At the vdW-DF2 level, YInSc2Te2 [P4mm] shows a volume of the conventional unit cell (6 atoms) of 176.1 Å³ and a volume per atom of 29.35 Å³.

At the GGA-PBEsol level, NaYS2 [R-3m] shows a volume of the conventional unit cell (hexagonal axes) of 264.7 Å³, a number of formula units Z of 3 and a volume per atom of 22.06 Å³.

According to HSE, KN3 [P4/mmm] has a volume of the conventional unit cell (4 atoms) of 71.44 Å³.

According to HSE, HfNi5 [Cmmm] has a volume of the conventional unit cell (12 atoms) of 143.1 Å³.

According to CAM-B3LYP+SOC, In4AsSb3 [I-42m] has a volume of the conventional unit cell of 529.2 Å³ and a number of formula units Z of 2.

According to B3LYP, delafossite PdCrO2 has a volume of the conventional unit cell (hexagonal axes, 12 atoms) of 139.1 Å³.

According to PET-OMat-S (machine-learned potential), GaInAsSb [Pmm2] has a volume of the conventional unit cell of 119.5 Å³ and a number of atoms in the cell of 4.

At the MACE-MPA-0 (machine-learned potential) level, ZrPbO4 [I41/a] shows a volume of the conventional unit cell of 304.8 Å³, a number of formula units Z of 4 and a volume per atom of 12.70 Å³.

At the r2SCAN+D3 level, BeAl2O4 [Pnma] shows a volume of the conventional unit cell of 225.4 Å³, a number of formula units Z of 4 and a volume per atom of 8.050 Å³.

According to rVV10, Ge2SSe2Te [P3m1] has a volume of the conventional unit cell (6 atoms) of 145.6 Å³.

At the LDA level, Bi2SiN2O2 [P-3m1] shows a volume of the conventional unit cell of 113.5 Å³, a number of atoms in the cell of 7 and a volume per atom of 16.21 Å³.

At the r²SCAN level, V2TeO7 [P212121] shows a volume of the conventional unit cell (40 atoms) of 667.2 Å³.